## cubic TaIr₃(100)/half-Heusler TaRuSb(100) stack
r²SCAN+rVV10 results
shortest interatomic distance across the interface: 2.53 Å
interface dipole (ID): 0.93 eV

## trigonal SiO₂(011̄1)/tetragonal ZnSnAs₂(110) stack
r²SCAN+rVV10 results
shortest interatomic distance across the interface: 1.79 Å

## cubic FeNi₃(111)/rhombohedral GeSb₂Te₄(0001) stack
r²SCAN+rVV10 results
shortest interatomic distance across the interface: 2.57 Å

## orthorhombic Nb₅B₆(010)/cubic GaP(110) stack
r²SCAN+rVV10 results
shortest interatomic distance across the interface: 2.31 Å
interface dipole (ID): -0.97 eV

## P63/mmc Be(0001) on Cmcm InVO4(011)
r²SCAN+rVV10 results
shortest interatomic distance across the interface: 1.55 Å
interface dipole (ID): 0.404 eV

## Fm-3m PaN(111) on Fm-3m MgO(100)
r²SCAN+rVV10 results
shortest interatomic distance across the interface: 2.62 Å
interface dipole (ID): 1.93 eV

## cubic Rb₂Te(110)/cubic Y₃Al₅O₁₂(110) stack
r²SCAN+rVV10 results
shortest interatomic distance across the interface: 2.61 Å

## hexagonal Ti(0001)/6H SiC(101̄0) stack
r²SCAN+rVV10 results
shortest interatomic distance across the interface: 2.24 Å
interface dipole (ID): 0.123 eV

## trigonal Ag₂F(101̄0)/rhombohedral Sb₂Te₃(0001) stack
r²SCAN+rVV10 results
shortest interatomic distance across the interface: 2.69 Å
interface dipole (ID): 0.88 eV

## P63/mcm Hf5Al3N(0001) on Fm-3m GeTe(111)
r²SCAN+rVV10 results
shortest interatomic distance across the interface: 2.51 Å
interface dipole (ID): -0.92 eV

## Fd-3m LaNi2(111) on Pnma CoB(001)
r²SCAN+rVV10 results
shortest interatomic distance across the interface: 2.04 Å

## Fm-3m Ni(111) on R-3 Y6WO12(10-11)
r²SCAN+rVV10 results
shortest interatomic distance across the interface: 2.00 Å
interface dipole (ID): 1.60 eV